Calculated properties

r2SCAN+rVV10 predicts that CsScCl3 in P63/mmc, no. 194 has a volumetric mass density of 3.40 g/cc.

r2SCAN+rVV10 gives Ba3SiO5(112) with a LiTa3O8(110) overlayer a work of separation per unit area of 0.99 J m⁻², a shortest film–substrate distance of 1.80 angstrom and an interface dipole Δ of 1.24 eV.